{"formula": "NbRh4Ga5", "sg": "No. 123", "xc": "DFT (r2SCAN)", "shear modulus [GPa]": 79.0, "Young's modulus [GPa]": 209, "Poisson ratio": 0.32, "density [g/cm³]": 10, "hydrostatic bulk modulus [GPa]": 198, "universal anisotropy index": 0.14}
{"formula": "realgar (As4S4)", "sg": "No. 14", "xc": "r2SCAN+rVV10", "shear modulus [GPa]": 7, "Young's modulus [GPa]": 19}